Compound	Space group	Method	Effective electron mass in the c direction [m_0]	Electron effective mass along a [m_0]	Electron effective mass along the b axis [m_0]
CdTiO₃	#33	r2SCAN meta-GGA	1.3	1.8	1.8